compound  symmetry  method  remark  result
CsRbBr2  Fm-3m, #225  r²SCAN+rVV10  -  unit cell volume (16 atoms) 583.7 Å³
Zn4Cu3  I4/mmm, #139  HSE12s  doubtful: it relaxed to a cell whose proportions differ from the given one's by over 8%  unit cell volume 189.4 Å³; number of atoms in the cell 14; volume per atom 13.53 Å³
SrZn2GeSi  Fmm2, #42  hybrid DFT (HSE06)  -  unit cell volume (Z = 4) 398.6 Å³
W3Se4Te2  P3m1, #156  optB88-vdW  -  unit cell volume 209.5 Å³; number of formula units Z 1